cubic CoSi(110) on orthorhombic MoO$_{3}$(100) by r²SCAN+rVV10 (remark: this method failed a lab check: work of separation) => W$_{sep}$ 1.27 J m⁻²
P21/m Pt6Si5(001) on Fm-3m NaBr(100) by r²SCAN+rVV10 (remark: this method failed a lab check: work of separation) => W$_{sep}$ 0.426 J m⁻²
hexagonal Nb$_{3}$Te$_{4}$(10-10) on L12 ScRh$_{3}$(100) by r²SCAN+rVV10 => W$_{sep}$ 2.47 J m⁻², shortest nearest-neighbor distance across the interface 2.38 Å, work function difference (Nb$_{3}$Te$_{4}$ minus ScRh$_{3}$) -1.24 eV
tetragonal BaSrTi$_{2}$O$_{6}$(110) [perovskite (100)] on cubic CdS(110) by r²SCAN+rVV10 => W$_{sep}$ 0.74 J m⁻², shortest nearest-neighbor distance across the interface 2.37 Å, interface dipole Δ -0.81 eV
fcc Pd(111) on hexagonal Al$_{5}$C$_{3}$N(0001), coincidence cell 2 by r²SCAN+rVV10 (remark: this method failed a lab check: work of separation) => W$_{sep}$ 2.33 J m⁻²
tetragonal FeNi(101) on hexagonal Cd(0001) by r²SCAN+rVV10 => W$_{sep}$ 2.22 J m⁻², shortest nearest-neighbor distance across the interface 2.55 Å, work function difference (FeNi minus Cd) 1.05 eV
I4/mmm SrO2(001) on R-3m NaYS2(10-14) by r²SCAN+rVV10 => W$_{sep}$ 0.509 J m⁻², shortest nearest-neighbor distance across the interface 2.30 Å, interface dipole Δ -1.09 eV
Fm-3m Mg2Si(110) on Fm-3m MgO(100) by r²SCAN+rVV10 => W$_{sep}$ 0.49 J m⁻², shortest nearest-neighbor distance across the interface 2.10 Å, interface dipole Δ 1.26 eV
tetragonal Co$_{2}$B(110) on NaCl-type LuN(100) by r²SCAN+rVV10 (remark: this method failed a lab check: work of separation) => W$_{sep}$ 2.62 J m⁻²
cubic CaS(100) on orthorhombic SrHfO$_{3}$(010) by r²SCAN+rVV10 => W$_{sep}$ 1.78 J m⁻², shortest nearest-neighbor distance across the interface 2.45 Å, interface dipole Δ 0.577 eV
Pt$_{3}$Sn(111)/GeO$_{2}$(100) (rutile type) interface by r²SCAN+rVV10 (remark: this method failed a lab check: a work of adhesion's change between two substrates) => W$_{sep}$ 0.46 J m⁻², work of adhesion W$_{ad}$ (at most 2γ_metal) 0.46 J m⁻², contact angle θ 137 °
rock-salt KH(100) on orthorhombic Sb$_{2}$S$_{3}$(100) by r²SCAN+rVV10 => W$_{sep}$ 0.282 J m⁻², shortest nearest-neighbor distance across the interface 1.88 Å, interface dipole Δ -1.46 eV
Os(0001)/orthorhombic perovskite-type CaTiO$_{3}$(001) interface by r²SCAN+rVV10 (remark: this method failed a lab check: a work of adhesion's change between two substrates) => W$_{sep}$ 1.27 J m⁻², work of adhesion W$_{ad}$ (at most 2γ_metal) 1.27 J m⁻², contact angle θ 131 °
cubic Nb$_{3}$Ge(110) on pyrochlore Ca$_{2}$Nb$_{2}$O$_{7}$(110) by r²SCAN+rVV10 (remark: this method failed a lab check: work of separation) => W$_{sep}$ 2.36 J m⁻²
orthorhombic V$_{3}$B$_{4}$(001) on monoclinic Ba$_{2}$Bi$_{2}$O$_{5}$(100) by r²SCAN+rVV10 (remark: this method failed a lab check: work of separation) => W$_{sep}$ 1.82 J m⁻²
tetragonal MnGa(001) on cubic CaS(100) by r²SCAN+rVV10 (remark: this method failed a lab check: work of separation) => W$_{sep}$ 0.741 J m⁻²
rhombohedral Ni$_{3}$S$_{2}$(01-12) on tetragonal Li$_{2}$CN$_{2}$(101) by r²SCAN+rVV10 (remark: this method failed a lab check: work of separation) => W$_{sep}$ 0.603 J m⁻²
cubic TaN(100) on cubic LuMg(110) by r²SCAN+rVV10 => W$_{sep}$ 2.81 J m⁻², shortest nearest-neighbor distance across the interface 2.23 Å, work function difference (TaN minus LuMg) -0.859 eV
cubic Cs$_{2}$SnCl$_{6}$(110) on cubic InAs(110) by r²SCAN+rVV10 => W$_{sep}$ 0.14 J m⁻², shortest nearest-neighbor distance across the interface 3.16 Å, interface dipole Δ -0.09 eV
tetragonal CoSn$_{2}$(110) on hexagonal La$_{10}$Si$_{8}$O$_{3}$(10-10) by r²SCAN+rVV10 => W$_{sep}$ 2.47 J m⁻², shortest nearest-neighbor distance across the interface 2.34 Å, work function difference (CoSn$_{2}$ minus La$_{10}$Si$_{8}$O$_{3}$) 1.43 eV
P213 RhSi(110) on P42/mnm SnO2(100) by r²SCAN+rVV10 (remark: this method failed a lab check: work of separation) => W$_{sep}$ 2.14 J m⁻²
Fm-3m Al(100) on P4/nmm WO3(001) by r²SCAN+rVV10 (remark: this method failed a lab check: work of separation) => W$_{sep}$ 1.44 J m⁻²
tetragonal YB$_{4}$(100) on orthorhombic Pb$_{3}$O$_{4}$(110) by r²SCAN+rVV10 (remark: this method failed a lab check: work of separation) => W$_{sep}$ 1.07 J m⁻²
R-3m RbTmS2(0001) on I-42d CuAlSe2(101) by r²SCAN+rVV10 => W$_{sep}$ 0.266 J m⁻², shortest nearest-neighbor distance across the interface 3.33 Å, interface dipole Δ -2.82 eV